DFT results

Calculations on SbTeI (P3m1) (orbitals: I Sb Te) with r²SCAN+rVV10 yield a share of Te p at the bottom of a free layer's empty states of 6 %.